{"formula": "CuO", "sg": "Fm-3m", "xc": "PET-OMat-S (machine-learned potential)", "cell volume V (8 atoms) [Å³]": 76.44}
{"formula": "cubic Sr2InVO6", "sg": "Fm-3m, No. 225", "xc": "DFT-PBE", "volume of the conventional unit cell [Å³]": 518.6, "number of atoms in the cell": 40, "volume per atom [Å³]": 12.97}